DFT results

compound	space group	functional	bare plasma frequency ωpl [eV]	rms electron group velocity at EF [×10⁵ m/s]	product of electrical resistivity ρ and carrier mean free path λ [×10⁻¹⁶ Ω m²]	ωp,min [eV]	maximum plasma frequency [eV]	figure of merit ρλ along the optimal transport axis [×10⁻¹⁶ Ω m²]
Y2Cu3Au	Fmmm	r2SCAN	4.78	5.72	13.4	3.91	5.32	11.6
Cu4AuZn3	Pmma	r2SCAN	7.31	9.97	9.58	7.04	7.46	9.07